Calculated properties

formula  symmetry  case  method  remark  result
monoclinic Ba2AuZn6Ga  C2/m, no. 12  -  r²SCAN  -  partial DOS of Ba 5d states at E_F per eV and Ba atom 0.69; partial DOS of Au 5d states at E_F per eV and Au atom 0.065; partial DOS of Zn 3d states at E_F per eV and Zn atom 0.007; partial DOS of Ga 4s states at E_F per eV and Ga atom 0.025; partial DOS of Ga 4p states at E_F per eV and Ga atom 0.44
rhombohedral LaGaB2O6  R-3, no. 148  -  r²SCAN  -  ΔE_f -2.87 eV/atom
trigonal Sb4TeSe3Cl4  P3m1, no. 156  -0.8% biaxial strain in the (0001) plane  rVV10  -  E(ε) − E(0) 0.708 meV atom⁻¹; half-trace of the in-plane stress tensor (compression negative) -0.486 GPa
Hf2CuGe4  Cmcm  -  r²SCAN  -  interband part of Im ε(ω) at a photon energy of 0.5 eV 42; interband part of Im ε(ω) at a photon energy of 0.75 eV 45; interband part of Im ε(ω) at a photon energy of 1 eV 43; interband part of Im ε(ω) at a photon energy of 1.25 eV 32; interband part of Im ε(ω) at a photon energy of 1.5 eV 32; interband part of Im ε(ω) at a photon energy of 2 eV 27
trigonal CaMg2Sb2  P-3m1, no. 164  at 8 GPa  LDA  -  frequency of the lowest Γ-point optical mode (negative values denote imaginary frequencies) 94.35 1/cm
orthorhombic In2Ga3P3S3  Pmm2, no. 25  -  r²SCAN  -  distance between the nearest gallium and sulfur atoms 2.31 Å; distance between the nearest gallium and phosphorus atoms 2.35 Å; distance between the nearest indium and sulfur atoms 2.39 Å
orthorhombic Au3Sn4As  Cmmm, no. 65  -  r²SCAN  -  optical dielectric constant (real part, 633 nm) -33; imaginary part of the dielectric function at 633 nm 23
CaO  -  at 600 K  r²SCAN  -  50% thermal conductivity accumulation frequency 156 1/cm; 90% thermal conductivity accumulation frequency 286 1/cm
orthorhombic Ti3Bi  Cmcm, no. 63  -  r²SCAN  -  plasma energy 1.96 eV; Fermi velocity v_F (rms) 1.74 ×10⁵ m/s; plasma frequency along the direction where it is lowest 1.51 eV; ħω_p (max) 2.41 eV
Ir(111) on Al2SiO5(101) (andalusite structure)  -  -  r²SCAN+rVV10  this method failed a lab check: a work of adhesion's change between two substrates  work of separation 0.870 J/m²; work of adhesion (capped at twice the metal surface energy) 0.874 J/m²; wetting angle 134 deg
orthorhombic Cu5Al2  Cccm, no. 66  -  r²SCAN  -  worst-axis ρ_0λ 9.88 ×10⁻¹⁶ Ω m²
monoclinic BaAgInSe3  P2_1/m, no. 11  n-type carriers  r²SCAN + spin-orbit coupling  The undoped crystal's own electrons and holes change the coefficient by 10 μV/K or more up to 10¹⁸ per cm³ at 900 K, and the second set's often at heavier doping and lower temperature too. Those values hang on the gap, and on giving electrons and holes the same relaxation time. r2SCAN usually makes a gap too narrow. HSE06 gives these bands a gap of 1.30 eV  Seebeck coefficient α for a doping density of 1e+18/cm³ at 600 K -405 μV/K; Seebeck coefficient α for a doping density of 1e+19/cm³ at 600 K -227 μV/K; Seebeck coefficient α for a doping density of 1e+20/cm³ at 600 K -134 μV/K; Seebeck coefficient α for a doping density of 1e+21/cm³ at 600 K -75 μV/K
tetragonal Cs2K2Mg4Sb3As  I4mm, no. 107  -  r²SCAN  -  transverse sound velocity v_t of the polycrystalline aggregate 1.816 km/s; Debye temperature derived from elastic moduli 185.8 K
AgIn3P2Te2  P-4m2  -  HSE06 + spin-orbit coupling  -  Seebeck coefficient along a at zero doping and T = 300 K -544 μV/K; Seebeck coefficient along a at zero doping and T = 600 K -323 μV/K; Seebeck coefficient along a at zero doping and T = 900 K -201 μV/K; c-axis Seebeck coefficient α_c (undoped, T = 300 K) -884 μV/K; c-axis Seebeck coefficient α_c (undoped, T = 600 K) -513 μV/K; c-axis Seebeck coefficient α_c (undoped, T = 900 K) -372 μV/K
orthorhombic InSb3S6  Cmc2_1, no. 36  -  MPB, on r²SCAN with the gap of HSE06  -  lower wavelength bound of a waveguide's anomalous-dispersion regime 807 nm
monoclinic BaBiAs2  C2/m, no. 12  -  r²SCAN+rVV10  -  44 component of the elastic stiffness tensor in Voigt notation 13.1 GPa; 55 component of the elastic stiffness tensor in Voigt notation 30.2 GPa; 66 component of the elastic stiffness tensor in Voigt notation 25.6 GPa; 15 component of the elastic stiffness tensor in Voigt notation 4.0 GPa; 25 component of the elastic stiffness tensor in Voigt notation 0.6 GPa; 35 component of the elastic stiffness tensor in Voigt notation -1.7 GPa